Simulation summary

Formula & Symmetry & Functional & Result \\
\hline
Al$_{3}$PAs$_{2}$ & Cmc2$_{1}$ & DFT (r2SCAN) & cell volume (Z = 4) 528.8 Å³; volume per atom 22.04 Å³ \\
La$_{4}$Al$_{3}$InSe$_{8}$ & Cm & DFT (r2SCAN) & cell volume 814.6 Å³; number of formula units Z 2; volume per atom 25.46 Å³ \\
Ba$_{5}$Pd$_{3}$H$_{2}$ & C2/m & DFT (r2SCAN) & cell volume (Z = 2) 621.6 Å³; volume per atom 31.08 Å³ \\
GeTeS$_{4}$ & Cmmm & DFT (PBEsol) & cell volume 266.7 Å³; number of formula units Z 2; volume per atom 22.22 Å³ \\
Sr$_{3}$BN$_{3}$ & P4/mmm & r2SCAN+SOC & cell volume 122.8 Å³; number of formula units Z 1 \\
KLiMgS$_{2}$ & C2/m & DFT (r2SCAN) & cell volume 473.6 Å³; number of formula units Z 4 \\
Mg2Ag3Ga & Cmmm & DFT (r2SCAN) & cell volume 419.5 Å³; number of formula units Z 4 \\
ordered LiGa$_{0.5}$Al$_{0.5}$O$_{2}$ & R-3m & DFT (r2SCAN) & cell volume (hexagonal axes, 24 atoms) 201.6 Å³ \\
Sc$_{2}$Pt$_{2}$Zn & C2/m & DFT (r2SCAN) & cell volume (10 atoms) 180.1 Å³; volume per atom 18.01 Å³ \\
TiHf3SSe7 & P3m1 & vdW-DF-cx & cell volume (12 atoms) 282.6 Å³; volume per atom 23.55 Å³ \\
ZrSSe & P-3m1 & PET-OMat-S+D3(BJ) (machine-learned potential) & cell volume 138.5 Å³; number of formula units Z 2 \\
BaSnP & P4/nmm & optB86b-vdW & cell volume 191.5 Å³; number of formula units Z 2; volume per atom 31.92 Å³ \\
V$_{2}$MnOs & P4/mmm & MACE-MPA-0 (machine-learned potential) & cell volume (Z = 1) 51.25 Å³ \\
ScInGaN$_{3}$ & P3m1 & DFT (r2SCAN) & cell volume 66.82 Å³; number of atoms in the cell 6 \\
BaNiGa2 & Cmcm & hybrid DFT (HSE06) & cell volume 353.1 Å³; number of formula units Z 4 \\
ceria (CeO2) & Fm-3m & DFT (PBEsol) & cell volume 157.3 Å³; number of formula units Z 4 \\
AgSr$_{2}$LaSe$_{4}$ & P2/m & DFT (r2SCAN) & cell volume (8 atoms) 230.8 Å³ \\
copper metavanadate (CuV$_{2}$O$_{6}$) & P-1 & PET-OMat-S (machine-learned potential) & cell volume 123.5 Å³; number of formula units Z 1 \\
Rb$_{4}$Hg$_{2}$O & C2/m & DFT (r2SCAN) & cell volume 544.0 Å³; number of atoms in the cell 14 \\
BaCaNi & P2$_{1}$/m & r2SCAN+rVV10 & cell volume 206.3 Å³; number of formula units Z 2 \\
Mg$_{5}$CdS$_{6}$ & C2/m & hybrid DFT (HSE06) & cell volume 432.7 Å³; number of formula units Z 2; volume per atom 18.03 Å³ \\
CuSb & P21/m & DFT (PBEsol) & cell volume 73.00 Å³; number of atoms in the cell 4; volume per atom 18.25 Å³ \\
CuZr & Cmcm & DFT (r2SCAN) & cell volume (8 atoms) 139.2 Å³ \\
orthorhombic copper zinc silicon selenide & - & DFT (r2SCAN) & cell volume 337.8 Å³; number of atoms in the cell 16 \\